Simulation summary

amorphous Hf0.8Mg0.2O1.8 on GaN by r2SCAN with hybrid band edges (remark: a learned potential made the glass) → VBM of GaN relative to Hf₀.₈Mg₀.₂O₁.₈ 1.065 eV